First-principles data

According to DFT-r2SCAN, perovskite LaZrO2N (at T = 300 K) has an intragranular κ_lat along the a axis (grain size 100 nm) of 2.4 W/mK, a lattice thermal conductivity along the b axis within a single 100 nm grain of 3.2 W/mK and a grain-interior phonon thermal conductivity parallel to c at 100 nm grain size of 2.4 W/mK. At the r2SCAN+rVV10, against HSE06's band edges level, a Se_i center in Sr2Bi2Se5 in P-3m1 shows a donor CTL below the CB minimum of 0.89 eV and a deepest defect transition level, from the nearer of the VBM and CBM of 0.35 eV. At the r2SCAN+U level, SrMn2(PO4)2 in R-3 (at T = 300 K) shows an intragranular κ_lat along the a axis (grain size 100 nm) of 1.5 W/mK, a lattice thermal conductivity along the b axis within a single 100 nm grain of 1.5 W/mK and a grain-interior phonon thermal conductivity parallel to c at 100 nm grain size of 1.2 W/mK. According to DFT-r2SCAN, the (10-10) surface plane of D019 Ti3In (15.2 Å thick layer) has a workfunction of 4.22 eV. At the DFT-r2SCAN level, YZr9O20 in P1 shows an electric field gradient (EFG) Vzz at yttrium nuclei of 3.40 ×10²¹ V/m² and an asymmetry parameter of the electric field gradient at Y of 0.78. According to DFT-r2SCAN, the (010) surface of Sc7Pd2Te2 in Imm2 has a γ_surf of 0.89 J m-2. According to HSE06+D3(BJ), Mo2ReSe6 in Cm (remark: doubtful: it includes the strain energy of another functional's geometry) has a heat of formation of -0.53 eV atom⁻¹. According to DFT-r2SCAN, the (1 0 1) surface plane of ZrCo2Si2 in P4/nmm (spin-unpolarized) (remark: perhaps lowered by a distortion) has a γ_surf of 2.30 J m-2. At the r2SCAN + spin-orbit coupling level, p-type carriers in LiSrAs in Pnma shows a maximum power factor divided by relaxation time at 300 K with a Seebeck coefficient magnitude of at least 100 μV/K of 4.3 ×10¹⁰ W/(m K² s) and a maximum power factor divided by relaxation time at 600 K with a Seebeck coefficient magnitude of at least 100 μV/K of 14 ×10¹⁰ W/(m K² s). According to DFT-HSE06, CsSrCrS4 in P21/m has a computed band gap Eg of 0.90 eV. At the PBEsol+DMFT level, Pt3Ir2Co5 in P3m1 ((0001) plane strained biaxially by +0.75%) shows a maximum PM-phase persistent d-shell moment of 1.229 μB, an instantaneous d-shell moment (maximum over sites) of 1.766 μB and a quasiparticle mass renormalisation of 2.454. At the DFT-HSE06 level, K2Cd2STeSe in Cm (+1.5% (001) biaxial strain, out-of-plane dimension fixed) shows a computed min. direct gap of 2.168 eV, a strain energy of 1.472 meV/atom and a mean in-plane stress (negative in compression) of 0.626 GPa. At the r2SCAN+rVV10 level, Li6MoNiAs4 in I222 shows a volume of 16.9 Å^3/atom. At the a dielectric-dependent hybrid + spin-orbit coupling level, the β-(Al0.25Ga0.75)2O3/β-AlGaO3 heterojunction on β-AlGaO3(001) (remark: this method failed a lab check: barrier for holes) shows a valence band offset ΔEv (positive if lower in β-AlGaO3) of 0.157 eV. According to DFT-r2SCAN, Zr4Ga3Ge in Pmm2 has a compression modulus of 126 GPa. According to r2SCAN + spin-orbit coupling, skippenite (Bi2TeSe2) in R-3m (remark: The undoped crystal's own electrons and holes change the coefficient by 10 μV/K or more up to 10¹⁹ per cm³ at 300 K, up to 10²⁰ at 600 K and up to 10²⁰ at 900 K, and the second set's often at heavier doping and lower temperature too. Those values, of which some even have their sign reversed, hang on the gap, and on giving electrons and holes the same relaxation time. r2SCAN usually makes a gap too narrow. HSE06 gives these bands a gap of 0.19 eV) has a σ/τ at zero doping and T = 300 K of 0.23 ×10¹⁸ per Ω m s, a σ/τ at zero doping and T = 600 K of 1.5 ×10¹⁸ per Ω m s and a σ/τ at zero doping and T = 900 K of 3.7 ×10¹⁸ per Ω m s. At the DFT-r2SCAN level, Cr3BC in Pnma shows a compression modulus of 195 GPa. At the DFT-HSE06 level, the Bi 4f7/2 photoelectron line of Bi12SnO20 in I23 shows an EB referred to the valence-band maximum (VBM) of 155.31 eV. According to r2SCAN+rVV10 with HSE06 band edges, PdSe(110) [P42/mbc] covered by Ba2ZnBi2(110) [Ibam] has a valence band offset ΔEv (positive if lower in PdSe) of 0.86 eV and a conduction band offset ΔEc (positive if lower in PdSe) of -0.02 eV. At the DFT-r2SCAN level, CuVO3 in Im-3 shows a size of the O NMR quadrupolar coupling CQ of 1.61 MHz and a frequency of the uppermost O NQR line of 0.470 MHz. According to DFT-HSE06, As_Si-S_O in low quartz (SiO2) (remark: S_O(+2) may not be converged; the host may rearrange around S_O(+2)) has a pair binding energy (EF at the VBM, isolated defects minus complex) of -0.60 eV. According to DFT-r2SCAN, SrPt2O4 in I41/a has a D(EF) of 0.48 per eV per atom. According to DFT-r2SCAN, Zr10Ge6C in P-31m has an electron-phonon coupling strength of 0.37, a share of the total EPC constant due to the three lowest-frequency phonon branches of 17 %, a Tc of 0.16 K, a Tc^aniso of 0.17 K, a McMillan superconducting critical temperature of 0.18 K and a superconducting transition temperature from the Allen–Dynes formula of 0.18 K. According to DD-PBE0, Bi2Se2BrCl in Pm has a computed band gap Eg of 1.88 eV.